DFT results

Within DFT-PBEsol, barium metal (space group Im-3m) (+1.2% axial strain in the [111] direction) is found to have a theoretical bandgap of 0.00 eV. In experiments on unstrained Ba (bcc, Im-3m), the band gap is 0 eV (a metal, no gap).

Within hybrid DFT (HSE06), Bi<sub>3</sub>LaO<sub>4</sub>I<sub>4</sub> (space group Amm2) is found to have a theoretical bandgap of 2.49 eV.